Computed values

[r2SCAN+rVV10] 4H SiC(11-20)/Pna21 MgSiN2(010) junction: work of separation (WoS) = 4.34 J/m^2, shortest distance across the interface = 1.79 Å, interfacial dipole energy = 1.96 eV
[r²SCAN] CuS2 (copper disulphide) (space group Pnnm, no. 58): intraband plasma frequency = 4.99 eV, square root of the mean-square Fermi velocity = 6.10 ×10⁵ m/s, ρλ = 12.3 ×10⁻¹⁶ Ω m², min. plasma freq. = 4.42 eV, maximum plasma energy ħω_p = 5.67 eV, best-axis ρλ = 9.78 ×10⁻¹⁶ Ω m²
[r²SCAN] Ni17Th2 (space group P63/mmc, no. 194): total DOS at the Fermi energy calculated with SOC = 1.11 per eV per atom
[r2SCAN+rVV10] Ba8NiCu2 (space group C2/m): E_f = 0.06 eV atom⁻¹
[r²SCAN] Au2ScSi2Y (space group P3m1, no. 156): bulk modulus B = 113 GPa
[HSE06+D3(BJ)] Se4TaZr (space group C2/m, no. 12): calculated VBM–CBM gap = 0.00 eV
[GGA-PBEsol] N6Si3Y2 (space group C2/m, no. 12) (remark: doubtful): m_h* (harmonic average over directions) = 1.087 mₑ
[r2SCAN+rVV10] TiP2S6 (space group Fdd2): P–S nearest-neighbor distance = 2.01 Å, Ti–S nearest-neighbor distance = 2.44 Å
[G0W0 with spin-orbit coupling] CaF4Sn (space group P4/mmm, no. 123): calculated VBM–CBM gap = 5.85 eV
[r²SCAN] Au2Ba2Zn15 (space group R-3m, no. 166): width of the hyperbolic region = 0.00 eV, ⟨ε_2^inter⟩ (800–2500 nm) = 60
[r2SCAN+rVV10 with HSE06 band edges] R-3m SmSI(0001) on Pnma MoO3(100) (remark: 4f levels left out): valence band step from MoO3 to SmSI = 2.74 eV, conduction band step from MoO3 to SmSI = 2.72 eV
[r2SCAN+rVV10] C11H17ClO2 (space group P-1, no. 2): m_h* at 5° from [111] = 5.1 mₑ, m_h* at 16° from [11−1] = 8.3 mₑ
[r2SCAN with HSE06 band edges] MgGeN2 (magnesium germanium nitride) (space group Cm, no. 8), O substituting for N, lattice site 2a (0.44 0 0.8), host decomposition products as atomic reservoirs: formation energy (E_F = E_g/2) = 0.60 eV
[r2SCAN+U+rVV10] FeHMnO3 (space group Cmc21, no. 36): maximum local magnetic moment = 4.14 μB, μ_0M = 0.00 T, magnetic energy difference ΔE = E_other − E_FM (lowest-energy other order) = -93.8 meV per magnetic atom
[HSE] ordered Sn0.5Ge0.5S (space group Pmc21, no. 26): calculated E_g (direct) = 1.74 eV, calculated E_gap with SO coupling = 1.28 eV, calculated minimum direct band gap with spin-orbit coupling = 1.72 eV
[HSE] Ca4Fe9O17 (space group P1): largest unsigned sphere-projected magnetic moment among iron sites = 4.02 μB, largest unsigned sphere-projected magnetic moment among oxygen sites = 0.28 μB
[mBEEF] AuCdKSe2 (space group P2/c, no. 13): electron effective mass = 0.42 mₑ
[r²SCAN] Cs2SnF6 (cesium hexafluorostannate(IV)) (space group P-3m1, no. 164): frequency of the highest polar LO mode = 577 cm-1
[r²SCAN] MgSn9Y2 (space group P4/mmm, no. 123): Y-4d N(E_F) per eV per Y atom = 0.51, Sn-5s N(E_F) per eV per Sn atom = 0.080, Sn-5p N(E_F) per eV per Sn atom = 0.34
[HSE] FeSeO4 (ferrous selenate) (space group Pnma, no. 62): calculated VBM–CBM gap = 2.74 eV
[HSE06 + SOC] ZnV2O6 (zinc metavanadate) (space group P-1, no. 2), n-type conduction: Seebeck coefficient (1e+18 cm⁻³ doping, 300 K) = -682 uV/K, Seebeck coefficient (1e+19 cm⁻³ doping, 300 K) = -483 uV/K, Seebeck coefficient (1e+20 cm⁻³ doping, 300 K) = -286 uV/K, Seebeck coefficient (1e+21 cm⁻³ doping, 300 K) = -111 uV/K
[optB88-vdW] La4Pd3Pt3Sr2 (space group I4/mmm, no. 139) (remark: doubtful: it includes the strain energy of another functional's geometry): E_f = -0.99 eV atom⁻¹
[r²SCAN] Au6BaSn4 (space group P-6, no. 174): V_zz at the Ba nucleus = -4.28 ×10²¹ V/m², asymmetry parameter of the electric field gradient at Ba = 0.00, magnitude of e²qQ/h at the Ba site = 24.4 MHz, max. NQR freq. (Ba) = 12.2 MHz
[r²SCAN] Hg10Zn6MoO15(BO3) (space group P1) (remark: the magnetic order is undecided): total magnetic moment per atom = 0.03 μ_B/atom
[r²SCAN] Ba2MnO6Te (space group Fm-3m, no. 225), biaxially strained by +1.5% in the (001) plane (remark: not the ground state): total magnetic moment per atom = 0.50 μ_B/atom
[r²SCAN] AuLa2Ni4P3 (space group P-4m2, no. 115): La-5d N(E_F) per eV per La atom = 0.44, La-4f N(E_F) per eV per La atom = 0.087, Ni-3d N(E_F) per eV per Ni atom = 0.64, Au-5d N(E_F) per eV per Au atom = 0.098, P-3p N(E_F) per eV per P atom = 0.34
[r²SCAN] Ba3Zn2In4 (space group C2/m): V_zz at the Zn nucleus = 10.8 ×10²¹ V/m², asymmetry parameter of the electric field gradient at Zn = 0.12, magnitude of e²qQ/h at the Zn site = 31.9 MHz, max. NQR freq. (Zn) = 9.55 MHz
[r2SCAN+rVV10] C4H6CuN6Na2O4 (space group P2/c, no. 13): C–H nearest-neighbor distance = 1.09 Å, distance between nearest nitrogen atoms = 1.15 Å, C–O nearest-neighbor distance = 1.25 Å, Cu–N nearest-neighbor distance = 1.93 Å, Na–O nearest-neighbor distance = 2.33 Å
[r²SCAN] crystalline Pb on amorphous HfO2 (remark: a learned potential made the glass): electrode work function (WF) after interface cleavage = 3.821 eV, unrelaxed work of separation = 0.334 J/m^2
[r²SCAN] FeAu8 (space group I4/mmm): total magnetic moment per atom = 0.00 μ_B/atom
[r²SCAN] La4AuC (space group C2/c): total DOS at the Fermi energy calculated with SOC = 1.03 per eV per atom
[r2SCAN+rVV10] CaCl6CsPm (space group P-31c, no. 163): E_f = -2.65 eV atom⁻¹